Calculated properties

When tetragonal AgCu2AsTe4 (No. 82) is calculated with r²SCAN+rVV10, the total magnetic moment is 0.00 μB/formula unit.
We ran revTPSS on hexagonal titanium gallium germanide Ti4GaGe (No. 187) and found that its total spin moment per formula unit is 0.00 μB.
We ran r²SCAN on orthorhombic Mn3Sn2 intermetallic (No. 62) (remark: the magnetic order is undecided) and found that its total magnetic moment per formula unit is 10.66 μB.
When PaFeNiH6 (P-6m2) is calculated with r²SCAN, the total spin moment is 0.47 μB per formula unit.
We ran r²SCAN on triclinic gallium niobium tungsten oxide GaNbWO6 (No. 2) and found that its total spin moment per formula unit is 0.00 μB.
When monoclinic titanium tantalum oxide TiTaO4 (No. 7) is calculated with r²SCAN+U, the magnetic moment per formula unit is 0.00 μB.
When monoclinic potassium cerium manganese oxide K2CeMnO4 (No. 10) is calculated with r²SCAN+U, the magnetic moment is 0.00 μB/formula unit.
When cubic Ta2NbRu intermetallic (No. 225) is calculated with r²SCAN, the total magnetic moment is 0.00 μB per formula unit.